According to r2SCAN+rVV10, Li2Se4SnSr in No. 121 has a magnetic moment of 0.00 μB/formula unit.
At the r²SCAN level, GaIrLi4O6 in No. 5 shows a total magnetic moment per formula unit of 0.00 μB.
According to r²SCAN, MgO6PtRa2 in No. 225 has a net moment of 2.0 μB/formula unit.
At the r²SCAN level, Zn2WO5 in C2 shows a net magnetic moment of 0.00 μB/formula unit.